Computed values

Na2Mg7C18Cl16 (space group P-3m1) / r2SCAN+rVV10 / formation enthalpy: -1.25 eV/atom
TiSiC2 (space group P3m1) / WC / formation enthalpy: -0.14 eV/atom
Ga2IBr (space group Amm2) / r2SCAN+rVV10 / formation enthalpy: -0.50 eV/atom
Li4Mg2ON2 (space group P-3m1) / r²SCAN / formation enthalpy: -1.14 eV/atom